Calculated properties

K3NaHf2S6 (space group C2/m) by r2SCAN → Hf NQCC (absolute value) 51.1 MHz, highest pure quadrupole resonance frequency of hafnium 10.9 MHz
ScNi4Ga8 (space group I4/mmm) by r2SCAN → Ni NQCC (absolute value) 10.7 MHz, highest pure quadrupole resonance frequency of nickel 5.38 MHz
Ba2GeN (space group Pnma) by r²SCAN+rVV10 → N NQCC (absolute value) 1.28 MHz, highest pure quadrupole resonance frequency of nitrogen 1.12 MHz
KNa2SbBr6 (space group R3) by r²SCAN+rVV10 → Sb NQCC (absolute value) 17.3 MHz, highest pure quadrupole resonance frequency of antimony 5.19 MHz
Zr2Ni2Cu (space group Immm) by r2SCAN → Ni NQCC (absolute value) 19.9 MHz, highest pure quadrupole resonance frequency of nickel 10.2 MHz, EFG tensor eigenvalue Vzz for Cu 6.36 ×10²¹ V/m², Cu quadrupolar asymmetry parameter ηQ 0.82, Cu NQCC (absolute value) 33.8 MHz, highest pure quadrupole resonance frequency of copper 18.7 MHz
ScZr2Cu (space group P4mm) by r2SCAN → Cu NQCC (absolute value) 10.4 MHz, highest pure quadrupole resonance frequency of copper 5.19 MHz
Cs2TlAlAs2 (space group Ibam) by r²SCAN+rVV10 → As NQCC (absolute value) 24.5 MHz, highest pure quadrupole resonance frequency of arsenic 13.9 MHz
CaMg2Cu9 (space group P63/mmc) by r2SCAN → Mg NQCC (absolute value) 0.572 MHz, highest pure quadrupole resonance frequency of magnesium 0.172 MHz